{"compound": "rhombohedral CuPt8Ca3", "space_group": "R3m, No. 160", "method": "DFT (r2SCAN)", "imaginary dielectric function ε_2 (interband only) at 3 eV": 12, "imaginary dielectric function ε_2 (interband only) at 5 eV": 6.0}
{"compound": "hexagonal WC", "space_group": "P-6m2, No. 187", "method": "DFT (r2SCAN)", "imaginary dielectric function ε_2 (interband only) at 0.5 eV": 3.3, "imaginary dielectric function ε_2 (interband only) at 0.75 eV": 3.7, "imaginary dielectric function ε_2 (interband only) at 1 eV": 4.7, "imaginary dielectric function ε_2 (interband only) at 1.25 eV": 7.4, "imaginary dielectric function ε_2 (interband only) at 1.5 eV": 9.1, "imaginary dielectric function ε_2 (interband only) at 2 eV": 10}
{"compound": "tetragonal In2Pd2Ni2ZrHf", "space_group": "P-4m2, No. 115", "method": "DFT (r2SCAN)", "imaginary dielectric function ε_2 (interband only) at 0.5 eV": 47, "imaginary dielectric function ε_2 (interband only) at 0.75 eV": 48, "imaginary dielectric function ε_2 (interband only) at 1 eV": 34, "imaginary dielectric function ε_2 (interband only) at 1.25 eV": 18, "imaginary dielectric function ε_2 (interband only) at 1.5 eV": 12, "imaginary dielectric function ε_2 (interband only) at 2 eV": 15}
{"compound": "tetragonal PdZrSc4", "space_group": "P4/mmm, No. 123", "method": "DFT (r2SCAN)", "imaginary dielectric function ε_2 (interband only) at 3 eV": 9.7, "imaginary dielectric function ε_2 (interband only) at 5 eV": 7.3}
{"compound": "ScZr3Ru4", "space_group": "R-3m", "method": "DFT (r2SCAN)", "imaginary dielectric function ε_2 (interband only) at 0.5 eV": 13, "imaginary dielectric function ε_2 (interband only) at 0.75 eV": 18, "imaginary dielectric function ε_2 (interband only) at 1 eV": 13, "imaginary dielectric function ε_2 (interband only) at 1.25 eV": 21, "imaginary dielectric function ε_2 (interband only) at 1.5 eV": 28, "imaginary dielectric function ε_2 (interband only) at 2 eV": 21}
{"compound": "orthorhombic Ba5Si6", "space_group": "Cmmm, No. 65", "method": "DFT (r2SCAN)", "imaginary dielectric function ε_2 (interband only) at 0.5 eV": 20, "imaginary dielectric function ε_2 (interband only) at 0.75 eV": 19, "imaginary dielectric function ε_2 (interband only) at 1 eV": 22, "imaginary dielectric function ε_2 (interband only) at 1.25 eV": 12, "imaginary dielectric function ε_2 (interband only) at 1.5 eV": 9.1, "imaginary dielectric function ε_2 (interband only) at 2 eV": 8.8}
{"compound": "monoclinic PtNi2Mg8", "space_group": "C2/m, No. 12", "method": "DFT (r2SCAN)", "imaginary dielectric function ε_2 (interband only) at 3 eV": 8.3, "imaginary dielectric function ε_2 (interband only) at 5 eV": 3.1}
{"compound": "tetragonal FeYSb2", "space_group": "P4/nmm, No. 129", "method": "DFT (r2SCAN)", "imaginary dielectric function ε_2 (interband only) at 3 eV": 13, "imaginary dielectric function ε_2 (interband only) at 5 eV": 8.9}
{"compound": "tetragonal In4As3S", "space_group": "I-42m, No. 121", "method": "r2SCAN+rVV10", "imaginary dielectric function ε_2 (interband only) at 3 eV": 8.5, "imaginary dielectric function ε_2 (interband only) at 5 eV": 10}
{"compound": "cubic GaPtMnTi", "space_group": "F-43m, No. 216", "method": "DFT (r2SCAN)", "imaginary dielectric function ε_2 (interband only) at 3 eV": 14, "imaginary dielectric function ε_2 (interband only) at 5 eV": 11}
{"compound": "rhombohedral LaCaTe2", "space_group": "R-3m, No. 166", "method": "r2SCAN+rVV10", "imaginary dielectric function ε_2 (interband only) at 0.5 eV": 0.92, "imaginary dielectric function ε_2 (interband only) at 0.75 eV": 7.7, "imaginary dielectric function ε_2 (interband only) at 1 eV": 2.0, "imaginary dielectric function ε_2 (interband only) at 1.25 eV": 1.3, "imaginary dielectric function ε_2 (interband only) at 1.5 eV": 2.5, "imaginary dielectric function ε_2 (interband only) at 2 eV": 2.0}
{"compound": "tetragonal Rh6FeMn", "space_group": "P4/mmm, No. 123", "method": "DFT (r2SCAN)", "imaginary dielectric function ε_2 (interband only) at 3 eV": 17, "imaginary dielectric function ε_2 (interband only) at 5 eV": 4.8}
{"compound": "trigonal Bi6AuZr10", "space_group": "P-31m, No. 162", "method": "DFT (r2SCAN)", "imaginary dielectric function ε_2 (interband only) at 0.5 eV": 71, "imaginary dielectric function ε_2 (interband only) at 0.75 eV": 43, "imaginary dielectric function ε_2 (interband only) at 1 eV": 35, "imaginary dielectric function ε_2 (interband only) at 1.25 eV": 30, "imaginary dielectric function ε_2 (interband only) at 1.5 eV": 23, "imaginary dielectric function ε_2 (interband only) at 2 eV": 17}
{"compound": "tetragonal Pt6NbY", "space_group": "P4/mmm, No. 123", "method": "DFT (r2SCAN)", "imaginary dielectric function ε_2 (interband only) at 3 eV": 28, "imaginary dielectric function ε_2 (interband only) at 5 eV": 9.4}
{"compound": "orthorhombic Sn6PdLa2", "space_group": "Amm2, No. 38", "method": "DFT (r2SCAN)", "imaginary dielectric function ε_2 (interband only) at 0.5 eV": 57, "imaginary dielectric function ε_2 (interband only) at 0.75 eV": 55, "imaginary dielectric function ε_2 (interband only) at 1 eV": 38, "imaginary dielectric function ε_2 (interband only) at 1.25 eV": 30, "imaginary dielectric function ε_2 (interband only) at 1.5 eV": 26, "imaginary dielectric function ε_2 (interband only) at 2 eV": 18}
{"compound": "tetragonal PdMgLaSi2", "space_group": "I-4m2, No. 119", "method": "DFT (r2SCAN)", "imaginary dielectric function ε_2 (interband only) at 0.5 eV": 3.5, "imaginary dielectric function ε_2 (interband only) at 0.75 eV": 17, "imaginary dielectric function ε_2 (interband only) at 1 eV": 36, "imaginary dielectric function ε_2 (interband only) at 1.25 eV": 21, "imaginary dielectric function ε_2 (interband only) at 1.5 eV": 17, "imaginary dielectric function ε_2 (interband only) at 2 eV": 15}